First-principles data

r2SCAN+rVV10 gives CsSnIBr2 in Pmc21 a frequency of the lowest-lying optical mode of 15 1/cm, a highest optical phonon frequency for q → 0 including the nonanalytic term of 161 1/cm and a frequency ω for in-phase motion of cesium and its periodic copies of 45 1/cm.

r2SCAN+rVV10 predicts that Ga2S3 in C2/m has a frequency of the lowest-lying optical mode of -52 1/cm and a highest optical phonon frequency for q → 0 including the nonanalytic term of 425 1/cm.

r2SCAN+rVV10 gives orthorhombic NH4Na2I3 in Imm2 a frequency of the lowest-lying optical mode of 26 1/cm, a highest optical phonon frequency for q → 0 including the nonanalytic term of 3442 1/cm and a frequency ω for in-phase motion of sodium and its periodic copies of 101 1/cm.

r2SCAN+D4 gives monoclinic HgNbVO6 (mercury niobium vanadium oxide) in C2/m a frequency of the lowest-lying optical mode of 50 1/cm, a highest optical phonon frequency for q → 0 including the nonanalytic term of 957 1/cm, a total bandwidth of hyperbolic dispersion of 604 1/cm and a lowest polar transverse optical phonon frequency ω_TO of 50 1/cm.

r2SCAN+rVV10 gives cubic ScPdAs (scandium palladium arsenide) in F-43m a frequency of the lowest-lying optical mode of 181 1/cm and a highest optical phonon frequency for q → 0 including the nonanalytic term of 254 1/cm.

r2SCAN+rVV10 gives monoclinic LiAlC2N4 in C2/m a frequency of the lowest-lying optical mode of 203 1/cm, a highest optical phonon frequency for q → 0 including the nonanalytic term of 2314 1/cm and a total bandwidth of hyperbolic dispersion of 542 1/cm.

r2SCAN+rVV10 gives orthorhombic Ba3I5Cl in Amm2 a frequency of the lowest-lying optical mode of 45 1/cm and a highest phonon frequency of 175 1/cm.

r2SCAN+rVV10 gives cubic silver iodide (AgI) in Fm-3m a frequency of the lowest-lying optical mode of 67 1/cm, a highest optical phonon frequency for q → 0 including the nonanalytic term of 102 1/cm and a frequency ω for in-phase motion of silver and its periodic copies of 59 1/cm.